{"compound": "La4FeOS6", "space_group": "#8", "method": "r²SCAN", "electron mass (at 16° from [10−1]) [m_e]": 5.2, "electron mass (along b) [m_e]": 7.7, "electron mass (at 28° from [101]) [m_e]": 42}
{"compound": "layered perovskite calcium pyroniobate", "space_group": "#4", "method": "r²SCAN", "nearest neighbours (Nb–O) [Å]": 1.80, "nearest neighbours (Ca–O) [Å]": 2.30}
{"compound": "ZnV3O8", "space_group": "#45", "system": "at 600 kelvin", "method": "r2SCAN+U", "cubic forces at classical thermal displacements percent of harmonic": 21, "four phonon percent of heat carrying phonons scattering": 24, "tunnelling percent of conductivity": 59}
{"compound": "Tb2Mn3Cu9P7", "space_group": "P-6", "method": "r²SCAN", "plasma frequency [eV]": 1.06, "rms Fermi velocity [×10⁵ m/s]": 2.77, "resistivity times mean free path [×10⁻¹⁶ Ω m²]": 129, "lowest plasma frequency [eV]": 0.79, "highest plasma frequency [eV]": 1.45, "resistivity times mean free path along best axis [×10⁻¹⁶ Ω m²]": 71.0}
{"compound": "Sr2Co2GaC", "space_group": "#71", "method": "r²SCAN", "electrons per atom (filled shells, C 2p)": 3.7, "band centre from the Fermi level (filled shells, C 2p) [eV]": -2.96}
{"compound": "Rb2Ag2TiSe4", "space_group": "#21", "method": "r2SCAN+rVV10", "field gradient Vzz (Rb) [×10²¹ V/m²]": -2.28, "field gradient's asymmetry (Rb)": 0.81, "quadrupole coupling size (Rb) [MHz]": 7.36, "highest NQR line (Rb) [MHz]": 4.06, "field gradient Vzz (Ti) [×10²¹ V/m²]": -1.28, "field gradient's asymmetry (Ti)": 0.09}
{"compound": "Zr6AlCrO2", "space_group": "#38", "system": "at 4 gigapascals", "method": "GGA-PBEsol", "density of states within about 0.2 eV of the Fermi level [states/eV per atom]": 0.714}
{"compound": "Ti3SnO8", "space_group": "#3", "method": "r2SCAN shifted to the HSE06 gap", "onset of direct absorption at 1 per μm [eV]": 4.29, "calculated onset above band gap [eV]": 0.27, "onset of direct absorption at 10 per μm [eV]": 4.38, "direct absorption at 589 nm [per μm]": 0.00, "efficiency of an ideal solar cell 0.5 μm thick by direct absorption [%]": 0.0}
{"compound": "Ba2CoReO6", "space_group": "Fm-3m", "method": "r2SCANh", "largest atomic moment [μB]": 2.62, "magnetisation [T]": 0.00, "lead of parallel spins over the best other order [meV per magnetic atom]": -23}
{"compound": "In in contact with InAlP2 (001)", "method": "r²SCAN", "interface energy [J/m²]": 0.405}
{"compound": "GeSn9", "space_group": "R3m", "system": "+3% biaxial strain in the (0001) plane", "method": "GGA-PBEsol", "remark": "without LO-TO splitting", "highest zone-center phonon [cm⁻¹]": 197}
{"compound": "K2Cu2Cl5", "space_group": "#46", "method": "r2SCAN+U+rVV10", "magnetic moment [μB per atom]": 0.1}
{"compound": "NH4HS2O7", "space_group": "#14", "method": "r2SCAN+rVV10", "mean Bader basin volume (N) [Å³]": 14.6, "mean Bader basin volume (H) [Å³]": 2.3, "mean Bader basin volume (S) [Å³]": 3.8, "mean Bader basin volume (O) [Å³]": 16.8}
{"compound": "MgRh2Si", "space_group": "#123", "system": "neutral rhodium antisite on the silicon site, simulation box of 32 atoms", "method": "rSCAN", "density of states within about 0.4 eV of the Fermi level [states/eV per atom]": 0.378}
{"compound": "Ag2InGa", "space_group": "#123", "system": "in the unit cell of Mg2InGa", "method": "r²SCAN", "density of states within about 0.2 eV of the Fermi level [states/eV per atom]": 0.381}
{"compound": "Ra2Cu3O4Br2", "space_group": "#139", "method": "r²SCAN", "nearest neighbours (Cu–O) [Å]": 1.91, "nearest neighbours (Ra–O) [Å]": 2.87, "nearest neighbours (Ra–Br) [Å]": 3.37}
{"compound": "Ra2ZrSi2O8", "space_group": "#100", "method": "r²SCAN", "volume [Å³ per atom]": 16}
{"compound": "Sr2AuSb", "space_group": "#225", "system": "electrons as charge carriers", "method": "HSE06 + spin-orbit coupling", "Seebeck coefficient at 900 K (doping 1e+18 per cm³) [μV/K]": -103, "Seebeck coefficient at 900 K (doping 1e+19 per cm³) [μV/K]": -472, "Seebeck coefficient at 900 K (doping 1e+20 per cm³) [μV/K]": -322, "Seebeck coefficient at 900 K (doping 1e+21 per cm³) [μV/K]": -152}
{"compound": "matlockite-type praseodymium oxide chloride", "system": "(103)-oriented surface, outermost layer Cl, subsurface PrO", "method": "r²SCAN", "outer atoms move out from slab middle (Cl) [Å]": 0.20}
{"compound": "monoclinic ZrO2", "space_group": "P21/c", "system": "La on Zr's site next to Ta on Zr's site", "method": "HSE", "remark": "the host may rearrange around La_Zr–Ta_Zr(+2); the host may rearrange around La_Zr(+1)", "binding energy (positive if they attract) (La_Zr(+1) + Ta_Zr(+1) → La_Zr–Ta_Zr(+2)) [eV]": 0.08}
{"compound": "YPSe3S", "space_group": "#2", "method": "HSE", "calculated least direct gap [eV]": 2.21, "calculated band gap with spin-orbit coupling [eV]": 2.16}
{"compound": "KCeI4", "space_group": "#12", "method": "r2SCAN+rVV10", "formation energy [eV per atom]": -1.6}
{"compound": "Ba6SrIn2", "space_group": "#12", "method": "r²SCAN", "elastic constant (C46) [GPa]": -1.1}
{"compound": "Sn2Ge2S3Se", "space_group": "#8", "system": "biaxial ε∥ = +2%, (001) plane", "method": "PET-OMat-S (machine-learned potential)", "lowest optical phonon at the zone centre (negative if imaginary) [cm⁻¹]": 50.43}